r2SCAN meta-GGA predicts that rorisite (CaClF) (space group P4/nmm) has an isochoric specific heat at 298 K of 0.719 J/(g K).

r2SCAN meta-GGA predicts that Ti2Mo5 (space group R-3m) has a reflectance (450 nm) of 59 %, a reflectance (550 nm) of 62 %, a reflectance (633 nm) of 63 % and a reflectance (650 nm) of 64 %.

r2SCAN+SOC predicts that NbVO₄ (space group C2/m) has a magnetic anisotropy constant of 0.068 MJ/m³ and a magnetic anisotropy energy of 0.033 meV per magnetic atom.

r2SCAN meta-GGA gives Y₃O₄Br (space group Cmcm) a bulk over shear modulus of 2.83, a longitudinal sound speed of 5.79 km/s, a transverse sound speed of 2.84 km/s, a mean sound speed of 3.19 km/s, a Debye temperature of 367 K and a minimum lattice thermal conductivity of 0.95 W/(m K).